Calculated properties

According to DD-RSH-CAM with spin-orbit coupling, Ga₂SiO₅ (space group P1̄) has a calculated DD-RSH-CAM minimum direct gap minus fundamental gap of 0.06 eV.